Computed values

titanium palladium silicide (TiPdSi₂) (Pmn2₁, no. 31) / DFT (PBEsol) / volume of the unit cell (8 atoms): 112.8 Å³ / volume per atom: 14.10 Å³
Nb₃Ag intermetallic (P4/nmm, no. 129) / DFT (r2SCAN) / cell volume V: 142.8 Å³ / number of formula units Z: 2 / volume per atom: 17.85 Å³
actinium cobalt nitride (Ac₂CoN₂) (I4/mmm, no. 139) / DFT (r2SCAN) / cell volume (10 atoms): 191.1 Å³
KAsS₂ (Cc, no. 9) / r2SCAN+rVV10 / unit cell volume: 441.9 Å³ / number of atoms in the cell: 16